Computed values

crystal; space group; functional; volume of the conventional unit cell [Å³]; number of formula units Z; volume per atom [Å³]
TaNbN2; Imm2; PET-OMAD-S (machine-learned potential); 85.22; 2; 10.65